DFT results

- Rb$_{2}$Ge$_{3}$Te$_{5}$ (space group No. 12): PBEsol bulk modulus 19 GPa
- Li$_{3}$BiO$_{4}$ (space group No. 217), fixed Li$_{3}$NbO$_{4}$ cell: SevenNet-0 (machine-learned potential) bulk modulus 109 GPa